Calculated properties

DFT-HSE06 predicts that τ-manganese aluminum (remark: doubtful) has a mean atomic volume of 15.2 Å³ per atom. DFT-r2SCAN gives BaAu2SnSi (P4/nmm, No. 129) an E_f of -0.56 eV per atom. DFT-HSE06 gives the V_O–V_Hf pair in HfO2 (hafnium oxide) (Pca21, No. 29) (remark: v_Hf–v_O(-6) may not be converged; v_Hf(-4) may not be converged; v_Hf can rearrange into a lower defect) a pairing energy (V_Hf^{-4} + V_O^{-2} → (V_Hf-V_O)^{-6}, energy released on pairing) of -0.47 eV. PBEsol+DMFT predicts that HfTi2SiC4 (P3m1) has a long-time d-shell moment in the paramagnet (maximum over sites) of 0.000 Bohr magnetons and a largest instantaneous d-shell moment m_inst of 1.477 Bohr magnetons.